| crystal | symmetry | system | method | remark | result | expt. |
|---|---|---|---|---|---|---|
| monoclinic KTiSnCl₆ | #15 | - | HSE06 hybrid DFT | - | calculated smallest direct band-gap energy Eg,dir 2.58 eV; calculated fundamental gap including spin–orbit effects 2.51 eV | - |
| tetragonal La₄SnSb₂Te | #119 | - | r2SCAN+rVV10 | - | Vzz at the Sn nucleus -3.05 ×10²¹ V/m²; quadrupole asymmetry parameter for tin 0.00; Vzz at the Te nucleus -0.70 ×10²¹ V/m²; quadrupole asymmetry parameter for tellurium 0.00 | - |
| tetragonal Ra₂YCr₃O₈ | #123 | - | r2SCAN+U | - | plasma frequency 1.12 eV; rms Fermi velocity ⟨v_F²⟩^(1/2) 2.34 ×10⁵ m/s; resistivity–mean free path product (ρλ) 107 ×10⁻¹⁶ Ω m²; minimum plasma frequency 0.53 eV; maximum plasma frequency 1.32 eV; ρ0λ along the best axis 75.0 ×10⁻¹⁶ Ω m² | - |
| tetragonal PrRuSi | #129 | - | r2SCAN meta-GGA | - | Vzz at the Ru nucleus 5.23 ×10²¹ V/m²; quadrupole asymmetry parameter for ruthenium 0.00; absolute value of the nuclear quadrupole coupling constant of ruthenium 58.2 MHz; max. NQR freq. (Ru) 17.5 MHz; Vzz at the Si nucleus 0.46 ×10²¹ V/m²; quadrupole asymmetry parameter for silicon 0.00 | - |
| hexagonal CaZnGe | #194 | - | r2SCAN meta-GGA | - | ε1 at 633 nm 19; imaginary permittivity ε″ at 633 nm 18 | - |
| cubic Y₁₂Co₆Al | #204 | - | r2SCAN meta-GGA | - | partial DOS of Y 4d states at EF per eV and Y atom 0.66; partial DOS of Co 3d states at EF per eV and Co atom 0.66; partial DOS of Al 3p states at EF per eV and Al atom 0.32 | - |
| tetragonal PtTiGeSi | #99 | - | M06-SX | - | density of states within about 0.2 eV of the Fermi energy 0.459 states/eV per atom; Fermi velocity averaged over the Fermi surface 6.411 10⁵ m/s | - |
| trigonal Th₃P₂Te | #164 | - | r2SCAN meta-GGA | - | compression modulus 97 GPa | - |
| orthorhombic WO₂ | #62 | - | r2SCAN meta-GGA | - | ρ 10.07 g/cm3; average nearest-neighbor distance 1.976 Å; cell length a 10.08 Å; b lattice parameter 2.689 Å; unit-cell parameter c 5.251 Å; average bond length from W to its 6 closest atoms 2.030 Å | WO2 (monoclinic, P21/c): density 10.82 g/cm³ (X-ray density) |
| Tl3BiPu2Se6 | C2/m | - | r2SCAN+rVV10 | - | effective mass of holes at 14° to the bc-plane normal 3.6 m₀; hole mass along the b-axis 9.6 m₀; mh* (14° from c) 10 m₀ | - |
| LaScNiP2 | P63mc | (10-10) surface, no spin | r2SCAN meta-GGA | - | E_vac − EF 3.8 eV | - |
| triclinic C₁₈H₁₆N₂O₂S₂ | #2 | - | HSE06 hybrid DFT | - | calculated band-gap energy 3.8 eV | - |
| orthorhombic Y₂Fe₃Ge₄ | #64 | - | r2SCAN meta-GGA | - | average atomic basin volume of yttrium from Bader analysis 15.0 Å^3; average atomic basin volume of iron from Bader analysis 13.9 Å^3; average atomic basin volume of germanium from Bader analysis 20.3 Å^3 | - |
| monoclinic Y₄ZnSe₂ | #12 | - | r2SCAN+rVV10 | - | R at λ = 450 nm 36 %; R at λ = 550 nm 42 %; R at λ = 633 nm 46 %; R at λ = 650 nm 47 % | - |
| orthorhombic W₄Pd | #69 | - | HSE06 hybrid DFT | - | volume 16 Å^3/atom | - |
| tetragonal Y₄Sb₃O | #129 | - | DFT (PBEsol) | - | volume 25 Å^3/atom | - |
| LaAgZn | C2/m | - | r2SCAN meta-GGA | - | partial DOS of La 5d states at EF per eV and La atom 1.21; partial DOS of La 4f states at EF per eV and La atom 0.14; partial DOS of Ag 4d states at EF per eV and Ag atom 0.048; partial DOS of Zn 3d states at EF per eV and Zn atom 0.008 | - |
| monoclinic Cd₄ZnS₄Te | #8 | - | r2SCAN meta-GGA | - | cell length a 7.224 Å; b lattice parameter 4.171 Å; unit-cell parameter c 17.39 Å | - |
| monoclinic KNaBeBr₄ | #11 | - | HSE06 hybrid DFT | - | calculated smallest direct band-gap energy Eg,dir 5.61 eV; calculated fundamental gap including spin–orbit effects 5.53 eV | - |
| tetragonal Nb₂MnSi₂ | #127 | (100) facet, 9.5 Å film | HISS | not the ground state | density of states within about 0.2 eV of the Fermi energy 0.391 states/eV per atom; near-EF spin polarization -6.50 %; maximum atom-resolved spin moment 4.240 Bohr magnetons | - |
| In2Ga2AsSbP2 | Pm | at 1 GPa | PET-OMAD-S (machine-learned potential) | - | wavenumber of the lowest-lying optical phonon at the Brillouin zone centre (negative if imaginary) 40.74 cm-1 | - |
| tetragonal K₃NpO₂F₅ | #88 | O 1s core level | HSE06 hybrid DFT | - | core-level binding energy referenced to the VBM 527.87 eV | - |
| monoclinic SrAu₂GeSe₂S₂ | #5 | - | r2SCAN and r2SCAN+rVV10 | signs depend on the cell's orientation | r61^ion 1.20 pm/V; r43^ion -1.29 pm/V; r12^ion 0.22 pm/V; r41^ion 1.39 pm/V; r63^ion -1.29 pm/V; r32^ion -0.19 pm/V | - |
| trigonal InAl₅As₃Sb₃ | #156 | - | DFT (PBEsol) | - | volume 27 Å^3/atom | - |
| Ca4MnO5 | I4/m | - | r2SCAN+U | - | dE_g/dP -29.1 meV/GPa; calculated volumetric deformation potential of the energy gap 3.58 eV; calculated derivative of the smallest direct gap with respect to ln V 3.60 eV; logarithmic volume derivative of the magnetic moment 0.04; incompressibility K 123 GPa | - |
| monoclinic BaInTaO₅ | #15 | - | HSE06 hybrid DFT | - | calculated smallest direct band-gap energy Eg,dir 4.28 eV; calculated fundamental gap including spin–orbit effects 4.28 eV; calculated Eg^dir (with SOC) 4.28 eV | - |
| a-Ge₀.₂₇Sb₀.₂₅Se₀.₂₄S₀.₂₄ | - | - | r2SCAN+rVV10 | a learned potential made the glass; this method failed its lab check; its conductivities tend to be low | κAF(300 K) 0.168 W m⁻¹ K⁻¹; heat diffusivity at 300 K 0.121 mm²/s | - |
| TiPdGe | Pnma | - | r2SCAN meta-GGA | - | density of states at the Fermi level 0.11 per eV per atom | - |
| rhombohedral YIr₃Si₇ | #167 | - | HSE06 hybrid DFT | - | calculated band-gap energy 0.2 eV | - |
| GdZn12 | I4/mmm | - | r2SCAN meta-GGA | - | logarithmic volume derivative of the magnetic moment 0.04; incompressibility K 93.5 GPa | - |
| orthorhombic TaNbMo₂P₄ | #38 | - | HSE06 hybrid DFT | - | enthalpy of formation -0.9 eV/atom | - |
| Mg2FeSbO6 | R3 | - | r2SCAN+U | - | dE_g/dP 6.3 meV/GPa; calculated volumetric deformation potential of the energy gap -1.12 eV; calculated derivative of the smallest direct gap with respect to ln V -1.69 eV; logarithmic volume derivative of the magnetic moment 0.01; incompressibility K 179 GPa | - |